DFT results

At the PBE level, AuGeLa (P6_3mc) shows a unit cell volume (6 atoms) of 145.6 Å³.
According to r2SCAN, Be4Ni2Si (P6_3mc) has a unit cell volume (Z = 2) of 122.9 Å³.
According to r2SCAN+U, Ga2MgO8V3 (C2/m) has a unit cell volume (Z = 2) of 291.2 Å³ and a volume per atom of 10.40 Å³.
At the PBE+D3 level, Ga4SSeTe2 (P3m1) shows a unit cell volume of 217.5 Å³, a number of atoms in the cell of 8 and a volume per atom of 27.18 Å³.
According to PET-OMat-S (machine-learned potential), Sc3GaN4 (P4/mmm) has a unit cell volume (8 atoms) of 89.53 Å³.
At the r2SCAN+U level, Li2MoNa2O4 (P-1) shows a unit cell volume of 103.0 Å³, a number of formula units Z of 1 and a volume per atom of 11.44 Å³.
According to vdW-DF3-opt1, In2PtRh (P4/mmm) has a unit cell volume (Z = 1) of 67.67 Å³ and a volume per atom of 16.92 Å³.
At the BEEF-vdW level, Br6KNaPb2 (R3) shows a unit cell volume (hexagonal axes) of 1138 Å³ and a number of formula units Z of 3.
According to r2SCAN, Mn5N2 (I4/mmm) has a unit cell volume (Z = 2) of 160.4 Å³.
At the PBEsol level, Ga2O5Zn2 (R3m) shows a unit cell volume (hexagonal axes) of 294.8 Å³, a number of atoms in the cell of 27 and a volume per atom of 10.92 Å³.
According to LDA, AsLa2S (P4/mmm) has a unit cell volume of 104.1 Å³, a number of atoms in the cell of 4 and a volume per atom of 26.02 Å³.
According to r2SCAN+U, CuMn2O8P2 (P2_1/c) has a unit cell volume of 311.2 Å³ and a number of atoms in the cell of 26.
At the PBEsol level, N2PU2 (I4/mmm) shows a unit cell volume of 149.7 Å³ and a number of formula units Z of 2.
At the HSE06 level, Ga4InSb5 (R3m) shows a unit cell volume (hexagonal axes) of 904.0 Å³ and a number of atoms in the cell of 30.
According to r2SCAN, olivine-type Mg2S4Si has a unit cell volume of 558.0 Å³ and a number of atoms in the cell of 28.
According to r2SCAN, MoS3Ta (P2_1/m) has a unit cell volume (10 atoms) of 172.7 Å³.
At the PBEsol level, AcNaTe2 (P6_3/mmc) shows a unit cell volume (Z = 2) of 293.8 Å³.
According to PBEsol, TiRu2Al (P4/mmm) has a unit cell volume of 54.67 Å³ and a number of atoms in the cell of 4.
At the WC level, CuAu-ordered GaInSb2 shows a unit cell volume of 128.5 Å³, a number of formula units Z of 1 and a volume per atom of 32.13 Å³.
According to r2SCAN+D4, As2Pt3Se9 (P31m) has a unit cell volume of 358.1 Å³, a number of formula units Z of 1 and a volume per atom of 25.58 Å³.
At the PBEsol level, MnO (P4_2/mmc) shows a unit cell volume (Z = 2) of 43.09 Å³ and a volume per atom of 10.77 Å³.
At the PBEsol level, CoMoNb6 (Pmmm) shows a unit cell volume of 130.2 Å³, a number of atoms in the cell of 8 and a volume per atom of 16.28 Å³.
At the PET-MAD-S 1.6 (machine-learned potential) level, Cd5S4Te (I-4m2) shows a unit cell volume of 542.2 Å³, a number of formula units Z of 2 and a volume per atom of 27.11 Å³.
According to r2SCAN, CuInY2 (Fm-3m) has a unit cell volume of 385.9 Å³ and a number of atoms in the cell of 16.
According to HSE06, CdHg2ZnTe3S (Cm) has a unit cell volume of 498.7 Å³ and a number of formula units Z of 2.
At the PET-OMat-S (machine-learned potential) level, orthorhombic PtSi shows a unit cell volume of 122.5 Å³ and a number of formula units Z of 4.
According to r2SCAN, Ba2O6PbSn (P4/mmm) has a unit cell volume of 150.0 Å³ and a number of atoms in the cell of 10.
At the PET-OMat-S (machine-learned potential) level, CoH6Y (R-3m) shows a unit cell volume (hexagonal axes, Z = 3) of 177.3 Å³.
According to BLYP+D3, Al2GaN2P (Cm) has a unit cell volume of 167.8 Å³ and a number of formula units Z of 2.
At the PBEsol level, Mg3O4Zn (C2/m) shows a unit cell volume of 151.0 Å³, a number of atoms in the cell of 16 and a volume per atom of 9.440 Å³.
At the r2SCAN level, GeIn4Se8Tl2 (P2_1) shows a unit cell volume of 898.2 Å³ and a number of atoms in the cell of 30.
According to r2SCAN+rVV10, Se3Sn4Te (R-3m) has a unit cell volume (hexagonal axes) of 671.0 Å³ and a number of atoms in the cell of 24.